r²SCAN+U gives CsRb2V3F12 (P-1) a mean net atomic charge of Cs from Bader analysis of 0.93 e, a mean net atomic charge of Rb from Bader analysis of 0.94 e, a mean net atomic charge of V from Bader analysis of 2.12 e and a mean net atomic charge of F from Bader analysis of -0.76 e.